DFT results

Mn2SnSe4 [Cmmm] by DFT (r2SCAN) → unit cell volume 323.1 Å³, number of formula units Z 2
hexagonal InTe [P-6m2] by PBEsol+D3(BJ) → cell volume 260.1 Å³, number of formula units Z 4
rhombohedral Co3NiCu3 [R3m] by EAM (force field) → cell volume V (hexagonal axes) 239.1 Å³, number of atoms in the cell 21
rhombohedral Ba2LuPaO6 [R-3] by DFT (r2SCAN) → conventional cell volume (hexagonal axes) 491.1 Å³, number of formula units Z 3, volume per atom 16.37 Å³
tetragonal TaZr3CN3 [P4mm] by DFT-PBEsol → cell volume 93.13 Å³, number of atoms in the cell 8, volume per atom 11.64 Å³
monoclinic In5Ga3Bi8 [C2/m] by hybrid DFT (HSE06) → conventional cell volume 920.3 Å³, number of formula units Z 2
InGaAlAs3 [Imm2] by DFT-PBEsol → cell volume 294.1 Å³, number of formula units Z 2, volume per atom 24.51 Å³
orthorhombic PdSeS [Pca21] by DFT-PBEsol → conventional cell volume 237.6 Å³, number of formula units Z 4
InGa2 [I4/mmm] by r2SCAN+SOC → conventional cell volume 124.2 Å³, number of formula units Z 2, volume per atom 20.70 Å³
Fe2ZrSi2 [I4/mmm] by rev-vdW-DF2 → unit cell volume 136.8 Å³, number of atoms in the cell 10
tetragonal Fe3Co3Pt2Ni2 [P4mm] by MACE-MPA-0 (machine-learned potential) → volume of the unit cell (10 atoms) 123.6 Å³, volume per atom 12.36 Å³
cubic LuYOsMg [F-43m] by PET-MAD-S 1.6 (machine-learned potential) → conventional cell volume 341.2 Å³, number of atoms in the cell 16
monoclinic In4TiS4 [P21/c] by r2SCAN+rVV10 → unit cell volume (Z = 4) 960.8 Å³
cubic CuFe5O8 [F-43m] by r2SCAN+U+rVV10 → unit cell volume (Z = 4) 597.5 Å³
monoclinic Mg2Ge2NSb3 [C2] by DFT-PBEsol → volume of the unit cell 388.7 Å³, number of formula units Z 2
trigonal Ni2TeO6 [P312] by r2SCAN+U → cell volume 92.43 Å³, number of formula units Z 1, volume per atom 10.27 Å³
K2NaAlP2 [Ibam] by DFT-PBE → unit cell volume (Z = 4) 618.0 Å³
monoclinic TaNb4Se2S2 [C2/m] by r2SCAN+rVV10 → unit cell volume 320.6 Å³, number of formula units Z 2, volume per atom 17.81 Å³
monoclinic K16SnSi7Se8S16 [Cm] by r2SCAN+rVV10 → unit cell volume 2718 Å³, number of formula units Z 2
SrZrO3 [R3c] by MACE-MPA-0 (machine-learned potential) → unit cell volume (hexagonal axes, 30 atoms) 434.4 Å³
triclinic Rb4GeTcS6 [P1] by r2SCAN+rVV10 → volume of the unit cell (12 atoms) 360.2 Å³
monoclinic Y2ScBN4 [P2/m] by DFT (r2SCAN) → unit cell volume (8 atoms) 98.01 Å³, volume per atom 12.25 Å³
KMn2Zn2As3 [Pmmm] by DFT (r2SCAN) → unit-cell volume 174.2 Å³, number of formula units Z 1, volume per atom 21.78 Å³
t-Te by DFT-PBE → cell volume (3 atoms) 103.9 Å³